First-principles data

KFe3(SeO4)2(OH)6 [R-3m]
functional: r2SCAN+U
width of the fully spin-polarized energy window below the VBM: 0.50 eV
absolute difference between majority- and minority-spin CBM energies: 0.15 eV

Pu2N2F [C2/m, No. 12]
functional: r2SCAN
width of the fully spin-polarized energy window below the VBM: 1.32 eV
absolute difference between majority- and minority-spin CBM energies: 1.12 eV

Cs3CmF6 [P21/c, No. 14]
functional: r2SCAN
width of the fully spin-polarized energy window below the VBM: 2.60 eV
absolute difference between majority- and minority-spin CBM energies: 0.12 eV

magnetoplumbite-type Fe12SrO19
functional: r2SCAN+U
width of the fully spin-polarized energy window below the VBM: 0.30 eV
absolute difference between majority- and minority-spin CBM energies: 0.33 eV

TaMgF6 [P-1, No. 2]
functional: r2SCAN
width of the fully spin-polarized energy window below the VBM: 6.15 eV
absolute difference between majority- and minority-spin CBM energies: 0.37 eV

Rb2CeCuF8 [P-1]
functional: r2SCAN+U
width of the fully spin-polarized energy window below the VBM: 0.35 eV
absolute difference between majority- and minority-spin CBM energies: 0.01 eV

CoFe2V3(PO4)6 [P1]
functional: r2SCAN+U
width of the fully spin-polarized energy window below the VBM: 0.01 eV
absolute difference between majority- and minority-spin CBM energies: 0.01 eV

KFe4(PO4)3 [P21/c]
functional: r2SCAN+U
width of the fully spin-polarized energy window below the VBM: 0.31 eV
absolute difference between majority- and minority-spin CBM energies: 0.17 eV

NiTa2O6 [Pbcn]
functional: r2SCAN+U
width of the fully spin-polarized energy window below the VBM: 0.30 eV
absolute difference between majority- and minority-spin CBM energies: 0.44 eV

MnTa2P6O21 [P21/c, No. 14]
functional: r2SCAN+U
width of the fully spin-polarized energy window below the VBM: 2.26 eV
absolute difference between majority- and minority-spin CBM energies: 0.03 eV